Simulation summary

## SnNaAs (No. 186)
r2SCAN results
cell volume V (6 atoms): 163.9 Å³

## CoRuZrGe (No. 216)
PET-OMat-S (machine-learned potential) results
cell volume V (16 atoms): 238.5 Å³

## Co3MoSi5 (No. 156)
GFN1-xTB (tight binding) results
cell volume V (9 atoms): 129.5 Å³

## W2Ta (No. 164)
r2SCAN results
cell volume V (Z = 1): 49.38 Å³
volume per atom: 16.46 Å³

## Al4NAs2Sb (I-4)
vdW-DF3-opt2 results
cell volume V (Z = 2): 327.0 Å³

## Rh3W (No. 194)
mBEEF results
cell volume V (8 atoms): 110.0 Å³
volume per atom: 13.75 Å³

## GeSi2 (No. 119)
GFN1-xTB (tight binding) results
cell volume V: 272.9 Å³
number of atoms in the cell: 12

## Sn2Mg3S3Te2 (No. 160)
PET-OMAD-S (machine-learned potential) results
cell volume V (hexagonal axes): 690.8 Å³
number of atoms in the cell: 30
volume per atom: 23.03 Å³

## CoFe3 (No. 59)
PET-OMat-S (machine-learned potential) results
cell volume V (Z = 2): 84.46 Å³

## Pt2B (P63/mmc)
r2SCAN results
cell volume V: 76.70 Å³
number of atoms in the cell: 6

## CdAu2GeS4 (No. 38)
BEEF-vdW results
cell volume V (Z = 2): 391.9 Å³

## Ca2Cd3Cu2 (C2/m)
r2SCAN results
cell volume V: 304.5 Å³
number of atoms in the cell: 14

## AuCs6SbTe (No. 19)
r2SCAN+rVV10 results
cell volume V (36 atoms): 1747 Å³

## Sn3GeSi (R3m)
vdW-DF-cx results
cell volume V (hexagonal axes): 900.4 Å³
number of atoms in the cell: 30

## PtGe (P63mc)
PBE results
cell volume V (4 atoms): 86.33 Å³

## In3CuAl3Ge2 (P-62m)
PET-OMat-S (machine-learned potential) results
cell volume V (9 atoms): 178.9 Å³